Calculated properties

When RbFeSiO4 (P63) (start: r²SCAN) is calculated with G0W0 from r2SCAN, the fundamental gap from single-shot GW on top of r²SCAN is 5.27 eV, the spin-conserving E_g^dir (G0W0/r²SCAN) is 5.30 eV, the splitting between majority- and minority-spin conduction band minima in r²SCAN-based G0W0 is 0.00 eV and the exchange splitting of the valence band maximum from G₀W₀ on top of r²SCAN is 0.00 eV.